Crystal; Symmetry; Case; Method; Remark; Result
monoclinic Cd₂ZnSeTe₂; Cm, No. 8; -; Stillinger-Weber (force field); without LO-TO splitting; highest zone-center phonon frequency 293 cm⁻¹
baghdadite (Ca₃ZrSi₂O₉); -; -; r2SCAN meta-GGA; -; net magnetic moment 0.00 μB per atom
monoclinic Ca₂MgMnSe₄; P2/m, No. 10; -; r2SCAN meta-GGA; -; "quadrupole coupling size (Mn) 3.45 MHz; highest NQR line (Mn) 1.03 MHz"
rhombohedral Ag₂TiTeO₆; R3, No. 146; -; r2SCAN with spin–orbit coupling; The undoped crystal's own electrons and holes change the coefficient by 10 μV/K or more up to 10¹⁸ per cm³ at 900 K, and the second set's often at heavier doping and lower temperature too. Those values hang on the gap, and on giving electrons and holes the same relaxation time. r2SCAN usually makes a gap too narrow. HSE06 gives these bands a gap of 2.41 eV; undoped conductivity over relaxation time (900 K) 0.0073 ×10¹⁸ per Ω m s
orthorhombic Tl₂SrThCl₈; Pmmm, No. 47; -; r2SCAN+rVV10 shifted to the HSE06 gap; -; "refractive index at long wavelengths 1.88; electronic permittivity 3.55; refractive index at 589 nm 1.93; birefringence at long wavelengths 0.047; birefringence at 589 nm 0.055; Abbe number 28"
tetragonal AgIn; P4mm, No. 99; input structure in space group P4mm; PBEsol+D3(BJ); doubtful: it includes the strain energy of another functional's geometry; formation energy 0.04 eV per atom
monoclinic BaZn₂F₆; C2/m, No. 12; -; r2SCAN meta-GGA; -; "electron mass (at 10° from a) 0.54 m_e; electron mass (along b) 0.55 m_e; electron mass (at 10° from the normal to the ab plane) 0.60 m_e"
tetragonal HfAg₂; P4/nmm, No. 129; -; HSE06 hybrid DFT; -; volume 19.3 Å³ per atom
Mg3HgS4; P-43m; Au on Mg's site; the study of a defect (r2SCAN, along one configuration coordinate); -; "width of the defect's emission band at half its height, at 300 K 0.40 eV; defect's Huang-Rhys factor 22.7"
tetragonal CsK₂Mg₂F₇; I4/mmm, No. 139; -; r2SCAN meta-GGA; -; "electrons per atom (filled shells, Cs 5p) 5.9; band centre from the valence band top (filled shells, Cs 5p) -3.82 eV; electrons per atom (filled shells, K 3p) 6.0; band centre from the valence band top (filled shells, K 3p) -9.59 eV; electrons per atom (filled shells, F 2p) 5.8; band centre from the valence band top (filled shells, F 2p) -1.10 eV"
zinc-blende ZnTe; -; +1.5% [111] uniaxial strain, lateral dimensions fixed; LDA+SOC; -; "energy relative to the unstrained cell 1.886 meV/atom; uniaxial stress, positive in tension 1.481 GPa"
BaGeO3; P212121; N on O's site, site 4a at 0.21 0.29 0.95, in the growth that favours it most; r2SCAN with HSE06 band edges; further charges may be stable; "formation energy with Fermi level at valence band top (charge +2) 0.12 eV; formation energy with Fermi level at valence band top (charge +1) 1.25 eV; formation energy with Fermi level at valence band top (charge 0) 2.89 eV; formation energy with Fermi level at valence band top (charge -1) 5.20 eV"
tetragonal Sc₂TeO₆; P4₂/mnm, No. 136; zirconium on the scandium site (Zr_Sc), in the growth limit that most favours this defect; r2SCAN with HSE06 band edges; further charges may be stable; formation energy with Fermi level at valence band top (charge +1) -1.88 eV
BaScCoO6; P312; on the lattice of BaScIrO6; r2SCAN meta-GGA; -; "mean distance to the nearest neighbour 1.966 Å; mean distance from the Co site to its 6 nearest neighbours 1.835 Å"
amorphous SiZrOxNy (Si:Zr = 86:14, O:N = 44:56); -; -; r2SCAN+rVV10; a learned potential made the glass; "Cahill-Pohl minimum thermal conductivity at 300 K 1.3 W/(m K); Cahill-Pohl minimum thermal conductivity at high temperature 1.7 W/(m K); longitudinal speed of sound 7.89 km/s; transverse speed of sound 4.43 km/s"
tetragonal LaIr₂GaSi; I4mm, No. 107; -; r2SCAN meta-GGA; -; "plasma frequency 4.37 eV; rms Fermi velocity 5.28 ×10⁵ m/s; resistivity times mean free path 15.5 ×10⁻¹⁶ Ω m²; lowest plasma frequency 3.39 eV; highest plasma frequency 5.84 eV; resistivity times mean free path along best axis 9.11 ×10⁻¹⁶ Ω m²"